Simulation summary

Formula	Symmetry	Functional	Remark	Result
BaMnF6	R-3m	DFT (PBEsol)	-	unit cell volume (hexagonal axes) 324.7 Å³; number of formula units Z 3; volume per atom 13.53 Å³
LaPdAl6	P4/mmm	r2SCAN meta-GGA	-	conventional cell volume (8 atoms) 156.0 Å³
Cd3Hg2ZnSe6	P3m1	HSE06 hybrid DFT	-	unit cell volume (12 atoms) 338.3 Å³; volume per atom 28.19 Å³
marcasite FeTe2	-	DFT (PBEsol)	-	unit cell volume (6 atoms) 121.9 Å³
Mg3AgB4	P-6m2	r2SCAN meta-GGA	-	volume of the unit cell 94.40 Å³; number of formula units Z 1; volume per atom 11.80 Å³
Ti3Mn2Pd	P4/mmm	r2SCAN-L	-	cell volume 83.64 Å³; number of formula units Z 1
Ra(OH)2·H2O	Pmc2_1	r2SCAN+rVV10	-	conventional cell volume 175.7 Å³; number of formula units Z 2; volume per atom 10.98 Å³
Ti3Ge2N2	P63/mmc	r2SCAN meta-GGA	-	volume of the conventional unit cell (Z = 2) 176.0 Å³
Li6CSe	P-6m2	PET-MAD-S 1.6 (machine-learned potential)	-	unit cell volume 106.5 Å³; number of formula units Z 1; volume per atom 13.31 Å³
Ir4As4TeSe3	R3	r2SCAN meta-GGA	-	conventional cell volume (hexagonal axes) 659.8 Å³; number of formula units Z 3
BaMg5Cd2	Immm	r2SCAN meta-GGA	-	unit cell volume 434.5 Å³; number of atoms in the cell 16
LaNb2Ru3	P4/mmm	r2SCAN+SOC	-	volume of the unit cell 107.9 Å³; number of formula units Z 1
SnWO5	Pm	PET-MAD-S 1.6 (machine-learned potential)	-	volume of the unit cell 94.13 Å³; number of formula units Z 1; volume per atom 13.45 Å³
KScZr2O6	Amm2	SevenNet-0 (machine-learned potential)	-	volume of the conventional unit cell 292.4 Å³; number of formula units Z 2
B4N2PAs	P3m1	HSE06 hybrid DFT	-	volume of the unit cell 73.15 Å³; number of formula units Z 1
La6Sb2AsSe3	C2/m	r2SCAN+rVV10	-	unit cell volume 733.2 Å³; number of atoms in the cell 24; volume per atom 30.55 Å³
Na2InAlSe4	I-4	r2SCAN+rVV10	-	volume of the unit cell 439.0 Å³; number of formula units Z 2
Ba2SmInSe5	Cmc2_1	rev-vdW-DF2	-	unit cell volume 1081 Å³; number of formula units Z 4
Ca2Ni3As	R-3m	DFT (PBEsol)	-	volume of the unit cell (hexagonal axes) 278.0 Å³; number of formula units Z 3
Zr3PtPd2Al3	P-62m	r2SCAN meta-GGA	-	volume of the conventional unit cell (Z = 1) 159.7 Å³
KPtVO4	P4_2/mnm	r2SCAN+rVV10	-	volume of the conventional unit cell 482.4 Å³; number of atoms in the cell 28
C30H15IN9	P1	r2SCAN+D3(BJ)	-	cell volume V 655.5 Å³; number of formula units Z 1; volume per atom 11.92 Å³
cotunnite-type PbF2	-	r2SCAN meta-GGA	-	unit cell volume 191.5 Å³; number of atoms in the cell 12
RbNbF3	Pm-3m	HSE06 hybrid DFT	doubtful: the cells may be in different spin or electronic states, so their differences needn't come from the stated change	cell volume (Z = 1) 80.71 Å³
LaReSi	P4/nmm	r2SCAN meta-GGA	-	cell volume V 133.1 Å³; number of formula units Z 2
alpha-GeTe	R3m	DFT-LDA	-	unit-cell volume (hexagonal axes) 156.2 Å³; number of atoms in the cell 6
Mg2PdAg	P4/mmm	DFT (PBEsol)	-	cell volume (4 atoms) 66.50 Å³
Al4PSb3	Cm	PET-OMAD-S (machine-learned potential)	-	volume of the unit cell 426.8 Å³; number of formula units Z 2
alpha-Ti	P63/mmc	EAM (force field)	-	unit cell volume 35.74 Å³; number of atoms in the cell 2; volume per atom 17.87 Å³
Ba4Sr3Ca	C2/m	r2SCAN meta-GGA	-	volume of the unit cell 964.6 Å³; number of atoms in the cell 16; volume per atom 60.29 Å³
SnSi7	R3m	DFT (PBEsol)	-	volume of the unit cell (hexagonal axes) 518.8 Å³; number of atoms in the cell 24
La2TiZnAs2O2	P-4m2	SevenNet-l3i5 (machine-learned potential)	-	unit cell volume 155.8 Å³; number of atoms in the cell 8